Calculated properties

With PBEsol, we obtain for In3AlP2As2 (Cmm2) a cell volume per atom of 25.3 Å^3/atom.
Calculations on Ag₃Al₂Y (Cmmm) with r2SCAN yield a R(450 nm) of 48 %, a R(550 nm) of 43 %, a R(633 nm) of 49 % and a R(650 nm) of 50 %.